Simulation summary

compound & space group & theory & remark & result \\
\hline
C11H20Cl3NO3 & P21 & r²SCAN+rVV10 & - & electron effective mass along an axis tilted 8 degrees from [10$\bar{1}$] 34 m0; electron effective mass along b 47 m0; electron effective mass along an axis tilted 6 degrees from [101] 47 m0 \\
orthorhombic AgSn$_{2}$Sb & Imma, #74 & r2SCAN & doubtful & electronic DOS in a window of about ±0.4 eV centered on the Fermi energy 0.464 states/eV per atom; energy relative to the R$\bar{3}$m ordering 33.64 meV atom⁻¹ \\